## B3As2Sb [P3m1]
optB86b-vdW results
mean atomic volume: 15.4 Å^3/atom

## tetragonal HgICl [I-4m2]
HSE06+D3 results
mean atomic volume: 34.2 Å^3/atom

## cubic PbIn3Sc4 [Im-3m]
r²SCAN results
mean atomic volume: 23.0 Å^3/atom

## Ti2AlCu [P4mm]
PBEsol results
mean atomic volume: 14.9 Å^3/atom

## trigonal AlCuAg [P3m1]
PET-OMat-S (machine-learned potential) results
mean atomic volume: 15.1 Å^3/atom

## orthorhombic CaB2C4 [Amm2]
r²SCAN+rVV10 results
mean atomic volume: 11.3 Å^3/atom

## rhombohedral Ag3Rb3Sb2 [R-3m]
HSE06 results
mean atomic volume: 35.0 Å^3/atom

## trigonal AlGaCaSi2 [P3m1]
r²SCAN results
mean atomic volume: 21.0 Å^3/atom